compound; method; barrier height for holes going from the film to the substrate [eV]; barrier height for electrons going from the substrate to the film [eV]
Fm-3m Na2Te(110) on F-43m InP(110); r2SCAN+rVV10 with HSE06 band edges; -0.602; 0.736